Calculated properties

compound	space group	theory	result
Ag14Co16Mn4TeO42	P3	r2SCAN+U+rVV10	unit cell volume 834.7 Å³; number of formula units Z 1; volume per atom 10.84 Å³
In5GaN2P2As2	P1	HSE06	unit cell volume (12 atoms) 259.2 Å³
BaPt2GeBi	P21/m	PET-OMAD-S (machine-learned potential)	unit cell volume (Z = 2) 228.2 Å³
Tl3NpSe3	P21/m	r2SCAN+rVV10	cell volume V (14 atoms) 456.0 Å³
LaPdGa2	Cmcm	r2SCAN	volume of the conventional unit cell 341.2 Å³; number of atoms in the cell 16
ZrN2O5	C2/m	r2SCAN+rVV10	volume of the conventional unit cell 913.9 Å³; number of formula units Z 8
BiIn2	Fm-3m	PBEsol	conventional cell volume 399.9 Å³; number of formula units Z 4; volume per atom 33.33 Å³
CaCu5-type YCu5	P6/mmm	r2SCAN	unit cell volume 87.24 Å³; number of atoms in the cell 6; volume per atom 14.54 Å³
Sb4Te3	R-3m	r2SCAN+rVV10	cell volume (hexagonal axes) 676.0 Å³; number of atoms in the cell 21
K2PtS2	Immm	r2SCAN+SOC	unit cell volume 241.8 Å³; number of atoms in the cell 10
Ru2GeSn	P4/mmm	PBEsol	unit-cell volume (4 atoms) 59.68 Å³
K3CuZn2As3	P-62m	r2SCAN	volume of the unit cell (Z = 1) 233.0 Å³
CuCd(SeO3)2	P21/c	SCAN	unit cell volume 567.2 Å³; number of formula units Z 4
RbIF	I4/mmm	PBEsol	cell volume (12 atoms) 355.9 Å³
MgInF5	Immm	HSE06	unit cell volume (Z = 2) 193.4 Å³; volume per atom 13.81 Å³
KCuF4	P21/m	r2SCAN	unit cell volume (24 atoms) 342.2 Å³
BaSn5	P6/mmm	LDA	volume of the unit cell 168.4 Å³; number of atoms in the cell 6
orthorhombic perovskite TbCoO3	-	r2SCAN+U	unit cell volume (20 atoms) 206.0 Å³
LuZr3	Pm-3m	r2SCAN	volume of the conventional unit cell (4 atoms) 97.36 Å³
cubic perovskite LiBaF3	-	PBE	cell volume (Z = 1) 65.46 Å³
SrMgZr3CN4	R3m	r2SCAN	cell volume V (hexagonal axes, Z = 3) 390.6 Å³; volume per atom 13.02 Å³
In4AlN2As3	R3m	PET-OMAD-S (machine-learned potential)	unit-cell volume (hexagonal axes, Z = 3) 646.4 Å³
PbMn6Te7	R3m	PET-OMat-S (machine-learned potential)	conventional cell volume (hexagonal axes) 1435 Å³; number of formula units Z 3
MgZrN2	I41/amd	PBEsol	volume of the unit cell (Z = 4) 180.6 Å³; volume per atom 11.29 Å³
rock-salt PbSe	Fm-3m	vdW-DF-cx	unit cell volume (Z = 4) 228.6 Å³
Li2Ge3ON4	Pca21	r2SCAN+rVV10	unit-cell volume 435.6 Å³; number of atoms in the cell 40; volume per atom 10.89 Å³
Nb16N17	I-4m2	r2SCAN	unit-cell volume 710.2 Å³; number of atoms in the cell 66
K3VTe4	I-43m	vdW-DF3-opt2	unit cell volume 573.5 Å³; number of formula units Z 2
Lu2BiS3Cl3	Pmmn	r2SCAN+D4	unit cell volume (18 atoms) 478.1 Å³
YCd2SbO6	R3	HISS	volume of the unit cell (hexagonal axes, 30 atoms) 387.3 Å³; volume per atom 12.91 Å³
Ge-I	-	LDA	conventional cell volume (8 atoms) 177.7 Å³; volume per atom 22.21 Å³
Zr3N2	Immm	PBEsol	cell volume (Z = 2) 143.1 Å³